DFT results

crystal	theory	remark	refractive index at 1550 nm
amorphous Sb41S36Se23	r2SCAN with HSE06's shift	a learned potential made the glass	3.058
amorphous As30Te56Se14	r2SCAN with HSE06's shift	a learned potential made the glass	4.381